Computed values

r2SCAN run on Po2 Rb3 Sc3 Se4 (C2/m, no. 12) finished: volume of the conventional unit cell (24 atoms) = 738.7 Å³
r2SCAN+U run on Ga1 Nd2 Ni1 O6 (P-1, no. 2) finished: volume of the conventional unit cell = 228.6 Å³, number of formula units Z = 2
PBEsol run on Au4 Pt1 (Immm, no. 71) finished: volume of the conventional unit cell = 165.7 Å³, number of formula units Z = 2, volume per atom = 16.57 Å³
r2SCAN+D3(BJ) run on C18H12F4 (P-1, no. 2) finished: volume of the conventional unit cell = 335.8 Å³, number of atoms in the cell = 34
TM run on Ba1 I1 N1 Sr1 (P-3m1, no. 164) finished: volume of the conventional unit cell = 231.4 Å³, number of atoms in the cell = 8
PBEsol run on Cd1 Mg1 (P4/mmm, no. 123) finished: volume of the conventional unit cell = 41.13 Å³, number of formula units Z = 1, volume per atom = 20.57 Å³
r2SCAN run on Mg2Cu2Ge (C2/c) finished: volume of the conventional unit cell (Z = 4) = 318.0 Å³
PBEsol run on Ag1 C2 Pd1 (P6_3/mmc, no. 194) finished: volume of the conventional unit cell (8 atoms) = 98.53 Å³, volume per atom = 12.32 Å³
PBEsol run on T2-MgAl2C2 finished: volume of the conventional unit cell (5 atoms) = 56.98 Å³
PBEsol run on Ni1 Ti3 (P4/mmm, no. 123) finished: volume of the conventional unit cell = 58.78 Å³, number of formula units Z = 1
PBEsol run on O6 Si2 Zr1 (C222, no. 21) finished: volume of the conventional unit cell (18 atoms) = 308.3 Å³
r2SCAN+rVV10 run on Co1 Ni1 Si3 V1 (I2_12_12_1, no. 24) finished: volume of the conventional unit cell (24 atoms) = 309.6 Å³
MACE-MPA-0 (machine-learned potential) run on NiAgCu3Al2 (Cm) finished: volume of the conventional unit cell (Z = 2) = 184.6 Å³
r2SCAN+SOC run on Ca1 In1 Zn1 (I4/mmm, no. 139) finished: volume of the conventional unit cell = 299.1 Å³, number of formula units Z = 4, volume per atom = 24.93 Å³
HSE06 run on Co1 Ni1 Si1 (Pnma, no. 62) finished: volume of the conventional unit cell (Z = 4) = 124.4 Å³
GFN1-xTB (tight binding) run on GeC (P-6m2) finished: volume of the conventional unit cell = 22.67 Å³, number of formula units Z = 1